DFT results

Calculations on La4Fe4AlGa (C2) with DFT-r2SCAN (remark: doubtful) yield a unit-cell volume of 442.3 Å³ and a number of atoms in the cell of 20. Calculations on Li5PSe (P4/mmm) with DFT-PBEsol yield a cell volume V of 104.2 Å³ and a number of formula units Z of 1.